Simulation summary

Task: estimate the r2SCAN+rVV10 result for P63/mmc Ti(10-11) on P63/mmc MgMoN2(10-10), fit 2.
Answer: shortest interatomic distance across the interface 2.03 Å and interface dipole 0.728 eV

Q: What does r2SCAN+rVV10 with HSE06 band edges give for holmium incorporated on the zinc sublattice in Mg$_3$ZnTe$_4$ (P$\bar{4}$3m, #215) (remark: 4f levels left out)?
A: The E(0/1+) - E$_{VBM}$ is 2.69 eV and the E$_{CBM}$ - E(0/1+) is 0.13 eV.